With DFT-PBEsol, we obtain for Ag$_{2}$SnCl$_{6}$ (space group P$\bar{3}$1m, no. 162) a cell volume V (9 atoms) of 210.1 Å³ and a volume per atom of 23.34 Å³.
Calculations on Ca$_{7}$Mn$_{16}$BeAs$_{16}$ (space group Cm, no. 8) with DFT (r2SCAN) yield a cell volume V (80 atoms) of 1707 Å³.
Calculations on CaLa2O4 (space group Fd-3m) with DFT-PBEsol yield a cell volume V (Z = 8) of 1020 Å³.
Calculations on Cu$_{4}$In$_{3}$Bi (space group C2/m, no. 12) with DFT-PBEsol yield a cell volume V (32 atoms) of 601.3 Å³.
With PET-OMat-S (machine-learned potential), we obtain for MoPt$_{5}$ (space group P$\bar{6}$2m, no. 189) a cell volume V of 93.10 Å³ and a number of formula units Z of 1.
With DFT-PBEsol, we obtain for Au$_{2}$ZnCd (space group P2/m, no. 10) a cell volume V (4 atoms) of 68.05 Å³.
With DFT (r2SCAN), we obtain for MnFeSb (space group P$\bar{6}$2m, no. 189) a cell volume V of 146.4 Å³ and a number of atoms in the cell of 9.
Calculations on rutile TiO$_{2}$ (space group P4$_{2}$/mnm, no. 136) with DFT-PBEsol yield a cell volume V (Z = 2) of 62.06 Å³.
Calculations on ScGaN2 (space group R-3m) with optB88-vdW yield a cell volume V (hexagonal axes) of 126.8 Å³ and a number of formula units Z of 3.
With GFN1-xTB (tight binding), we obtain for V4TiC5 (space group R-3m) a cell volume V (hexagonal axes) of 265.4 Å³ and a number of formula units Z of 3.
Calculations on TlInSnBr4 (space group Cmcm) with r2SCAN+rVV10 yield a cell volume V of 1056 Å³, a number of atoms in the cell of 28 and a volume per atom of 37.72 Å³.
With DFT (r2SCAN), we obtain for TiW2C3 (space group P63/mmc) a cell volume V (Z = 2) of 122.4 Å³ and a volume per atom of 10.20 Å³.
With r2SCAN+rVV10, we obtain for NiTa$_{3}$S$_{6}$ (space group P6$_{3}$22, no. 182) a cell volume V (Z = 2) of 340.6 Å³ and a volume per atom of 17.03 Å³.
With DFT-PBEsol, we obtain for CrSi2-type NbGe$_{2}$ a cell volume V of 142.9 Å³ and a number of formula units Z of 3.
With optPBE-vdW, we obtain for ZnGa2PbN4 (space group Pmm2) a cell volume V (8 atoms) of 108.4 Å³.
Calculations on Ca6SeS5 (space group C2/m) with PET-OMat-S (machine-learned potential) yield a cell volume V of 573.5 Å³ and a number of formula units Z of 2.